| crystal | symmetry | functional | 450 nm reflectance [%] | 550 nm reflectance [%] | 633 nm reflectance [%] | 650 nm reflectance [%] |
|---|---|---|---|---|---|---|
| tetragonal Pd4La2CaGe3 | P-4m2 | r2SCAN meta-GGA | 41 | 44 | 47 | 48 |
| orthorhombic IrNi2Hf3 | Cmmm | r2SCAN meta-GGA | 38 | 45 | 48 | 49 |
| trigonal Nb6C2N | P-3m1 | r2SCAN meta-GGA | 51 | 54 | 55 | 55 |
| tetragonal Pd4RhY5 | P4/mmm | r2SCAN meta-GGA | 35 | 47 | 57 | 59 |
| orthorhombic ZnAu4Ag2 | Cmmm | r2SCAN meta-GGA | 57 | 81 | 89 | 90 |
| orthorhombic ordered ScHf0.5Zr0.5 | Pmm2 | r2SCAN meta-GGA | 45 | 53 | 58 | 59 |
| B82-AlZr2 | P63/mmc | r2SCAN meta-GGA | 54 | 52 | 50 | 49 |
| HfPdPtIn | F-43m | r2SCAN meta-GGA | 37 | 31 | 47 | 53 |
| tetragonal Ba2Pd4GeBi3 | P-4m2 | r2SCAN+rVV10 | 30 | 45 | 59 | 60 |
| orthorhombic Rh5MoZr6 | Cmmm | r2SCAN meta-GGA | 46 | 52 | 55 | 55 |
| YZr2Cu | P4mm | r2SCAN meta-GGA | 56 | 54 | 62 | 62 |
| tetragonal BiNi2S | I-42d | r2SCAN meta-GGA | 53 | 54 | 58 | 59 |